Computed values

Task: estimate the r²SCAN result for monoclinic VSbO5 (C2/c, No. 15).
Answer: F_vib(50 K) 77 meV/atom, F_vib(100 K) 76 meV/atom, F_vib(200 K) 67 meV/atom, F_vib(298 K) 51 meV/atom, F_vib(600 K) -30 meV/atom and F_vib(1000 K) -192 meV/atom

Q: What does PBEsol give for a neutral V_N center (site 1 of 2) in orthorhombic YTaN2O (Pmc21, No. 26) (40-atom cell, from the pure elements)?
A: The E_f is 3.19 eV.

Task: estimate the r²SCAN result for orthorhombic Sc2GeSe (Pmmn, No. 59).
Answer: 4p-projected electron count per Se site in the occupied bands 4.8 and EF-referenced center of mass of the occupied Se 4p partial DOS -4.27 eV

Q: What does HSE06 give for hexagonal Li10N3Br (P-6m2, No. 187)?
A: The calculated Eg^dir is 2.825 eV.

Task: estimate the r²SCAN result for Fe2CoSn (F-43m).
Answer: unscreened free-electron (Drude) plasma energy 6.17 eV, plasmonic quality factor −ε1/ε2 at 633 nm 0.24, opaque-surface solar absorptance α_sol 39 %, T_vis of a 10 nm film 28 % and mean imaginary dielectric constant ε₂ due to interband transitions at wavelengths of 800 to 2500 nm 15

Task: estimate the r²SCAN result for orthorhombic LaZnInS3 (Pnma, No. 62) (at 300 K).
Answer: median mean free path Λ of thermal energy carriers 6.1 nm, v_median of heat-carrying phonons 1.7 km s⁻¹ and median lifetime of the phonons responsible for heat conduction 4.9 ps

Q: What does r²SCAN give for monoclinic Ag2ZnIn2 (C2/c, No. 15)?
A: The silver 4d density of states at the Fermi energy per eV per silver atom is 0.052, the zinc 3d density of states at the Fermi energy per eV per zinc atom is 0.006, the indium 5s density of states at the Fermi energy per eV per indium atom is 0.15 and the indium 5p density of states at the Fermi energy per eV per indium atom is 0.35.

Q: What does r²SCAN + SOC give for orthorhombic BaCdSiSe4 (Ama2, No. 40)?
A: The r2SCAN Eg w/ SOC is 2.53 eV.